Computed values

Calculations on GaPd2Ba (P63/mmc, no. 194) with DFT (r2SCAN) yield an energy above the hull (EAH) of 23 meV per atom, a cohesive energy of the solid of 3.98 eV atom⁻¹, a density of states at the Fermi level of 0.47 per eV per atom, a bare electronic specific heat coefficient γ of 4.48 mJ/(mol K²) and a ρ_calc of 7.37 g/cm3.